Calculated properties

Compound; Space group; Method; Maximum n-type power factor (direction-averaged, from a model fitted to full matrix elements) [μW/(cm K²)]
RbMg4As2P; P4/mmm; a model fitted to full electron-phonon transport (PBEsol, on bands fitted to HSE06's); 6.3